Calculated properties

formula & symmetry & system & theory & remark & surface energy [J/m²] \\
\hline
Cu₄VSe₄ & P4̄3m, no. 215 & (100) surface plane & r²SCAN & - & 0.4 \\
YGaF₆ & Fm3̄m, no. 225 & (100) surface plane, F termination above YGaF₄ & r²SCAN & - & 0.7 \\
RbAg₂Au₃ & P6/mmm, no. 191 & (202̄1) surface plane & r²SCAN & - & 0.6 \\
Ba₂HfTaO₆ & P6₃/mmc, no. 194 & (101̄3) surface plane & r²SCAN & may be polar & 1.3 \\
Hf₄GeSi & P4/mcc, no. 124 & (101) surface plane, 10.2 Å slab & GGA-PBEsol & - & 2.3 \\
ZnSiSb₂ & I4̄2d, no. 122 & (116) surface plane & r²SCAN+rVV10 & - & 0.8 \\
Ir₆Al₂B & Fm3̄m, no. 225 & (111) surface plane, 4.5 Å slab & vdW-DF-cx & doubtful: it includes the strain energy of another functional's geometry & 2.9 \\
Heusler MgNi₂In & Fm3̄m, no. 225 & (100) surface plane, a half layer of Ni termination above MgIn & r²SCAN & - & 1.8 \\
Hf4Ru3Ir & I4/mmm & (100) surface, 11.4 Å film & DFT-LDA & doubtful: it includes the strain energy of another functional's geometry & 2.3 \\
MnTaOF₅·4H₂O & P2₁, no. 4 & (121̄) surface plane & r²SCAN+U+rVV10 & perhaps lowered by a distortion & 0.3 \\
K2Mg2Zn15 & R-3m & (01-12) surface & r²SCAN & - & 0.7 \\
ZrVSi & P4/nmm, no. 129 & (001) surface plane, Zr termination above Si & r²SCAN & - & 2.1 \\